First-principles data

## AlAsS3 (space group C2/m), holes
r2SCAN + spin-orbit coupling results
remark: The undoped crystal's own electrons and holes change the coefficient by 10 μV/K or more up to 10¹⁸ per cm³ at 900 K, and the second set's often at heavier doping and lower temperature too. Those values hang on the gap, and on giving electrons and holes the same relaxation time. r2SCAN usually makes a gap too narrow. HSE06 gives these bands a gap of 1.98 eV
absolute Seebeck coefficient S(T = 900 K) at doping level N = 1e+18 cm⁻³: 727 μV/K
absolute Seebeck coefficient S(T = 900 K) at doping level N = 1e+19 cm⁻³: 548 μV/K
absolute Seebeck coefficient S(T = 900 K) at doping level N = 1e+20 cm⁻³: 350 μV/K
absolute Seebeck coefficient S(T = 900 K) at doping level N = 1e+21 cm⁻³: 154 μV/K

## Sr(IO3)2·H2O (space group C2/c), electrons
HSE06 + spin-orbit coupling results
absolute Seebeck coefficient S(T = 900 K) at doping level N = 1e+18 cm⁻³: -724 μV/K
absolute Seebeck coefficient S(T = 900 K) at doping level N = 1e+19 cm⁻³: -526 μV/K
absolute Seebeck coefficient S(T = 900 K) at doping level N = 1e+20 cm⁻³: -329 μV/K
absolute Seebeck coefficient S(T = 900 K) at doping level N = 1e+21 cm⁻³: -140 μV/K